Within SevenNet-l3i5 (machine-learned potential), antiperovskite Ca3OSn (-0.75% biaxial strain in the (110) plane) is found to have a strain-induced change in total energy of 0.918 meV per atom and a half-trace of the in-plane stress tensor (compression negative) of -0.869 GPa. Within DFT-r2SCAN, HfNiGe (F-43m) is found to have a compression modulus of 157 GPa. cubic K2O3Sn2 (temperature: 900, bands: hse06, carriers: electrons, doping: 19) was studied in strained cells' stresses (r2SCAN+rVV10), where its longitudinal elastic modulus (AMSET input) equals 57 GPa. Within r2SCAN+rVV10, C32H28CuN4O8 (P-1) is found to have an E_hull of 224 meV per atom, an E_coh of 5.12 eV atom⁻¹ and a mass density of 1.63 g/cm3. Hf3P4Ti (P3m1) (at 5 GPa) was studied in DFT-r2SCAN, where its lowest zone-centre optic mode frequency (negative when imaginary) equals 92.44 cm-1. Within r2SCAN+rVV10, Hg2Te (P-4m2) is found to have a mass density of 9.42 g/cm3, a decomposition energy ΔEd (compound minus competing phases) of 94 meV per atom, an E_coh of 1.34 eV atom⁻¹ and a Fermi-level density of states of 0.35 per eV per atom. O24P6SnW3 (P1) was studied in r2SCAN+U, where its electron effective mass equals 13.00 m₀. A Fe-on-Ge substitution in As4GeSe7 (P-3m1) was studied in the study of a defect (r2SCAN+rVV10, against HSE06's band edges), where its defect formation energy E_f (EF at midgap, most favorable chemical potentials) equals -0.02 eV. Cu3DyMn4O12 (Im-3) was studied in r2SCAN+U, where its number of electrons in occupied 5d states per Dy atom equals 1.1, its EF-referenced center of mass of the occupied Dy 5d partial DOS equals -4.40 eV, its number of electrons in occupied 3d states per Cu atom equals 9.2, its EF-referenced center of mass of the occupied Cu 3d partial DOS equals -4.30 eV, its number of electrons in occupied 3d states per Mn atom equals 4.8 and its EF-referenced center of mass of the occupied Mn 3d partial DOS equals -5.04 eV. BrCl3CsRbTl2 (Pm) was studied in EV93, where its average ε∞ equals 2.930 and its static refractive index n(0) averaged over directions equals 1.712. Ca3Sb4Y2 (P2_1/c) was studied in DFT-r2SCAN, where its mass density equals 4.81 g/cm3. O8Se3Sr2 (P-1) was studied in DFT-r2SCAN, where its E_hull equals 3 meV per atom, its E_coh equals 4.37 eV atom⁻¹ and its mass density equals 4.06 g/cm3.